{"formula": "Ga2 Ni1 Rh1", "sg": "No. 123", "xc": "r2SCAN", "interband ε_2 at 3 eV": 12, "interband ε_2 at 5 eV": 7.1}
{"formula": "Ba5 Bi3 O1", "sg": "No. 140", "xc": "r2SCAN+rVV10", "hole effective mass m_h* in the (001) plane [mₑ]": 0.69, "hole effective mass along c [mₑ]": 18}
{"formula": "trigonal ordered Ge₀.₂₅Si₀.₇₅O₂", "sg": "P3₂21, no. 154", "case": "Ho dopant on a Ge site", "xc": "HSE06", "remark": "4f levels left out", "(3+/2+) thermodynamic transition level above the valence band edge [eV]": 0.96, "(3+/2+) thermodynamic transition level below the conduction band edge [eV]": 6.01}
{"formula": "Al1 Co3 Mn2", "sg": "No. 65", "xc": "r2SCAN", "log-log slope of magnetic moment versus volume": 0.46, "K [GPa]": 196}